Crystal  Symmetry  System  Theory  Remark  Result
BiFMgO2  P4mm, no. 99  n-type carriers  HSE06+SOC  -  Seebeck coefficient at 300 K and a carrier concentration of 1e+18 cm⁻³ -411 uV/K; Seebeck coefficient at 300 K and a carrier concentration of 1e+19 cm⁻³ -215 uV/K; Seebeck coefficient at 300 K and a carrier concentration of 1e+20 cm⁻³ -62 uV/K
Bi2LuO8Y  C2, no. 5  m/n superlattice, m = 1, n = 1  DFT-PBEsol  -  calculated bandgap 0.6 eV
lanthanum sesquisulfide (La2S3)  Pnma, no. 62  temp. 300 K  r2SCAN+rVV10  -  phonon frequency at which cumulative κ_lat reaches 50% of the total 52 1/cm; phonon frequency at which cumulative κ_lat reaches 90% of the total 126 1/cm
Al2C3Ti5  R-3m, no. 166  temp. 300 K  DFT (r2SCAN)  -  median heat-carrier speed in the most thermally conductive direction 2.7 km s⁻¹; τ_median of heat carriers along the axis of largest κ 12 ps
Co2GeTe5  Pnnm, no. 58  spin-restricted  r2SCAN+rVV10  -  calculated bandgap 0.0 eV
AsBrGaH  P3m1, no. 156  -  r2SCAN+rVV10  -  average volume per atom 22 Å^3/atom
In2Si2O7  C2/m  interstitial In, in the growth that favours it most  r2SCAN with HSE06 band edges  further charges may be stable  formation energy E_f of the defect with charge +3 for a Fermi level at the top of the valence band -5.67 eV; formation energy E_f of the defect with charge +2 for a Fermi level at the top of the valence band -2.54 eV
As2Cr3O8  P-1, no. 2  -  DFT-PBEsol  not the ground state; doubtful  direction-averaged hole mass mh (harmonic mean) 4.406 m_e
HRhS2  R3m, no. 160  -  hybrid DFT (HSE06)  -  calculated bandgap 2.2 eV
InTi4Zr  Cmmm, no. 65  -  DFT (r2SCAN)  -  5p orbital population per In atom (occupied states) 2.7; centre of gravity of the occupied In 5p states with respect to the Fermi energy -2.38 eV
theta-aluminum oxide  -  free holes  r2SCAN+SOC  -  Seebeck coefficient at 600 K and a carrier concentration of 1e+18 cm⁻³ 747 uV/K; Seebeck coefficient at 600 K and a carrier concentration of 1e+19 cm⁻³ 549 uV/K; Seebeck coefficient at 600 K and a carrier concentration of 1e+20 cm⁻³ 352 uV/K; Seebeck coefficient at 600 K and a carrier concentration of 1e+21 cm⁻³ 163 uV/K
MgNSr3  R-3m, no. 166  P on the N site (P_N), 1 out of 7  DFT (r2SCAN)  -  density of states within about 0.4 eV of the Fermi energy 0.742 states/eV per atom
PdSbSr  I41md, no. 109  (100)-oriented surface, t_film = 11.2 Å  TASK  -  density of states within about 0.2 eV of the Fermi energy 0.416 states/eV per atom
B2Nb4SbSn  P-6m2, no. 187  -  DFT-PBEsol  without LO-TO splitting  highest-frequency Γ mode without LO–TO splitting 635 1/cm
Ag3Ni2O6Rh  C2/m, no. 12  -  hybrid DFT (HSE06)  -  calculated band gap in one spin channel 2.84 eV
Cl4Cs3F3Pb2  Imm2, no. 44  -  r2SCAN+rVV10  -  distance between the nearest lead and fluorine atoms 2.39 Å; distance between the nearest lead and chlorine atoms 2.84 Å; distance between the nearest cesium and fluorine atoms 3.03 Å; distance between the nearest cesium and chlorine atoms 3.41 Å
Bi2InLa  P4/mmm, no. 123  -  r2SCAN+rVV10  -  width of the hyperbolic region 0.00 eV; ⟨ε2^inter⟩ (800–2500 nm) 43
AcAl3CaO7  P21, no. 4  -  DFT (r2SCAN)  -  mean atoms-in-molecules (AIM) charge on Ca 1.65 e; mean atoms-in-molecules (AIM) charge on Al 2.55 e; mean atoms-in-molecules (AIM) charge on Ac 2.33 e; mean atoms-in-molecules (AIM) charge on O -1.66 e
AsGe2La5  I4/mcm, no. 140  -  DFT (r2SCAN)  -  total magnetic moment per atom 0.0 μB per atom
Cu2GaSc3  P-3m1, no. 164  -  DFT (r2SCAN)  -  electric field gradient Vzz at Ga -0.49 ×10²¹ V/m²; Ga quadrupolar asymmetry parameter ηQ 0.00; absolute value of eQV_zz/h at the gallium nucleus 2.03 MHz; maximum gallium nuclear quadrupole resonance (NQR) frequency 1.02 MHz
Co2AsTe2  P63/mmc  sheet, 1 layer  DFT (LDA)  -  E_vac − EF 4.8 eV
Cl6KMo  Cm, no. 8  -  r2SCAN+U+rVV10 shifted to the HSE06 gap  -  RI (long-wavelength limit) 2.16; clamped-ion dielectric permittivity ε(∞) 4.68; refractive index at 589 nm 2.92; Δn (long-wavelength limit) 0.206; birefringence Δn at 589 nm 0.716; direct absorption onset at α = 1 μm⁻¹ 1.72 eV
Ca4GaIr  C2/c, no. 15  -  DFT (r2SCAN)  -  mean atoms-in-molecules (AIM) charge on Ca 1.21 e; mean atoms-in-molecules (AIM) charge on Ir -2.24 e; mean atoms-in-molecules (AIM) charge on Ga -2.61 e
CuIr3Si4Zr2  P-4m2, no. 115  -  LAK  -  calculated bandgap 0.0 eV
Cr6N2PdPt  Fm-3m, no. 225  strained +6.75% in shear between [001] and [110]  DFT (r2SCAN)  doubtful: the cells may be in different spin or electronic states, so their differences needn't come from the stated change; without LO-TO splitting  highest-frequency Γ mode without LO–TO splitting 945 1/cm
S2Se2SnZr  P3m1, no. 156  under biaxial strain of +1.2% in the (0001) plane  DFT (LDA)  -  direction-averaged hole mass mh (harmonic mean) 0.617 m_e
Al2Fe9In  P-3m1, no. 164  -  hybrid DFT (HSE06)  -  calculated bandgap 0.0 eV
LiO4Se  P-1, no. 2  -  DFT (r2SCAN)  -  average volume per atom 12 Å^3/atom
GdLa6Se8  Fm-3m, no. 225  -  DFT (r2SCAN)  -  bulk modulus B 62 GPa
Sc2SbSe  Pnma  (001) surface, 20.2 Å film  DFT (r2SCAN)  -  E_surf 1.3 J/m^2
cesium telluride (Cs2Te)  Pnma, no. 62  n-type carriers  r2SCAN+SOC  -  Seebeck coefficient at 300 K and a carrier concentration of 1e+18 cm⁻³ -345 uV/K; Seebeck coefficient at 300 K and a carrier concentration of 1e+19 cm⁻³ -162 uV/K; Seebeck coefficient at 300 K and a carrier concentration of 1e+20 cm⁻³ -46 uV/K
B4GaSc3  Pmmm, no. 47  -  DFT (r2SCAN)  -  DOS(EF) 0.28 per eV per atom